DFT results

compound; space group; functional; result
Ta₆Au₂C₃; R3̄m; DFT (r2SCAN); unit cell volume (hexagonal axes, Z = 6) 957.0 Å³
Ba7Cd2Zn4Hf4O21; Cmmm; DFT (r2SCAN); unit cell volume (Z = 2) 1143 Å³
NbIrCo; P6₃/mmc; DFT-LDA; "unit cell volume 81.14 Å³; number of atoms in the cell 6; volume per atom 13.52 Å³"
In₃Ga₃As₂Sb₄; C222; SevenNet-l3i5 (machine-learned potential); unit cell volume (24 atoms) 596.3 Å³
ordered Ba₀.₅Sr₀.₅HfAu₂Bi₂; R3m; DFT (PBEsol); "unit cell volume (hexagonal axes) 1012 Å³; number of atoms in the cell 36"
RbOsF6; R-3; SevenNet-0 (machine-learned potential); "unit cell volume (hexagonal axes, Z = 3) 412.2 Å³; volume per atom 17.17 Å³"
Hg₅SeTe₄; I4̄m2; DFT-LDA; "unit cell volume 654.5 Å³; number of formula units Z 2"
BaNiPb₂; Cmcm; hybrid DFT (HSE06); unit cell volume (Z = 4) 450.2 Å³